1. TaNbVW [Pmmm]: r²SCAN worst-axis ρ0λ 13.7 ×10⁻¹⁶ Ω m²
2. MgRh6SiAs3 [P-6m2]: r²SCAN worst-axis ρ0λ 20.2 ×10⁻¹⁶ Ω m²
3. Mn2Co4Ga2C [I4/mmm]: r²SCAN worst-axis ρ0λ 24.1 ×10⁻¹⁶ Ω m², spin polarization of the current 100 %
4. Ca3Cu6As5 [Pmmn]: r²SCAN worst-axis ρ0λ 56.8 ×10⁻¹⁶ Ω m²